Calculated properties

At the r2SCAN level, the Mo 3d photoelectron line of La₃MoO₇ (space group Pmn2₁) (reference: molybdenum, in space group 229) shows an initial-state contribution to the core-level shift of 2.30 eV.

At the r2SCAN level, the La 3d photoelectron line of low-temperature orthorhombic La₂NiO₄ (reference: fcc lanthanum, in space group 225) shows an initial-state contribution to the core-level shift of -1.55 eV.